{"formula": "MnFe2 intermetallic", "sg": "P-3m1", "xc": "MEAM (force field)", "unit cell volume [Å³]": 35.74, "number of atoms in the cell": 3, "volume per atom [Å³]": 11.91}
{"formula": "thallium aluminum tin fluoride (TlAlSn2F8)", "sg": "P-1", "xc": "r2SCAN meta-GGA", "unit cell volume (Z = 1) [Å³]": 193.7, "volume per atom [Å³]": 16.14}
{"formula": "cesium strontium magnesium bromide (Cs2SrMgBr6)", "sg": "Fm-3m", "xc": "DFT (PBEsol)", "unit cell volume (Z = 4) [Å³]": 1401}
{"formula": "KH2PO4", "sg": "P2/c", "xc": "r2SCAN meta-GGA", "unit cell volume (32 atoms) [Å³]": 405.1}
{"formula": "CrB-type NiB", "xc": "PBE0", "unit cell volume (Z = 4) [Å³]": 62.64}
{"formula": "zinc aluminum sulfide (Zn3Al2S6)", "sg": "C2", "xc": "r2SCAN meta-GGA", "unit cell volume [Å³]": 448.6, "number of atoms in the cell": 22}
{"formula": "C49 TiSi2", "sg": "Cmcm", "xc": "SevenNet-0 (machine-learned potential)", "unit cell volume [Å³]": 172.2, "number of formula units Z": 4}
{"formula": "barium lead sulfide (BaPb2S3)", "sg": "P-3m1", "xc": "DFT (PBEsol)", "unit cell volume [Å³]": 166.5, "number of formula units Z": 1}
{"formula": "AlScO3", "sg": "P21/m", "xc": "r2SCAN+rVV10", "unit cell volume [Å³]": 105.9, "number of atoms in the cell": 10}
{"formula": "Al", "sg": "Fm-3m", "xc": "RPBE", "unit cell volume (4 atoms) [Å³]": 67.24, "volume per atom [Å³]": 16.81}
{"formula": "Cd3Zn2S4Te", "sg": "R3m", "xc": "r2SCAN meta-GGA", "unit cell volume (hexagonal axes) [Å³]": 743.4, "number of atoms in the cell": 30}
{"formula": "molybdenum tungsten sulfide (MoWS4)", "sg": "P-3m1", "xc": "rev-vdW-DF2", "unit cell volume [Å³]": 215.5, "number of formula units Z": 2}
{"formula": "Ca2Sn intermetallic", "sg": "P6_3/mmc", "xc": "r2SCAN+rVV10", "unit cell volume (6 atoms) [Å³]": 177.6}
{"formula": "LaPdSn2 intermetallic", "sg": "P4/nmm", "xc": "DFT (PBEsol)", "unit cell volume (Z = 2) [Å³]": 197.9}
{"formula": "EuGaPO4", "sg": "P2_1/m", "xc": "r2SCAN meta-GGA", "unit cell volume (14 atoms) [Å³]": 230.7}
{"formula": "Al2Ga2SnSb2Te", "sg": "C2", "xc": "r2SCAN meta-GGA", "unit cell volume [Å³]": 475.0, "number of atoms in the cell": 16, "volume per atom [Å³]": 29.69}
{"formula": "LiCu5Be(BF4)F12", "sg": "P1", "xc": "r2SCAN+rVV10", "unit cell volume (Z = 1) [Å³]": 258.5}
{"formula": "Sr2Ga2Al2TeS7", "sg": "Cm", "xc": "r2SCAN meta-GGA", "unit cell volume (28 atoms) [Å³]": 698.8}
{"formula": "magnesium titanium boride (MgTiB4)", "sg": "P6/mmm", "xc": "r2SCAN meta-GGA", "unit cell volume (Z = 2) [Å³]": 108.5}
{"formula": "Zn2SnGeO6", "sg": "R3", "xc": "SevenNet-0 (machine-learned potential)", "unit cell volume (hexagonal axes) [Å³]": 324.8, "number of formula units Z": 3}
{"formula": "Pd2NiSn4 intermetallic", "sg": "C2/m", "xc": "r2SCAN meta-GGA", "unit cell volume [Å³]": 283.0, "number of atoms in the cell": 14, "volume per atom [Å³]": 20.22}
{"formula": "cubic perovskite LaAlO3", "xc": "DFT (PBEsol)", "unit cell volume [Å³]": 53.63, "number of formula units Z": 1}
{"formula": "BaSiB2O6", "sg": "P1", "xc": "r2SCAN meta-GGA", "unit cell volume [Å³]": 109.6, "number of formula units Z": 1, "volume per atom [Å³]": 10.96}
{"formula": "ordered Mg0.5Zn0.5O", "sg": "P3m1", "xc": "rigid-ion Morse (force field)", "unit cell volume (12 atoms) [Å³]": 142.1}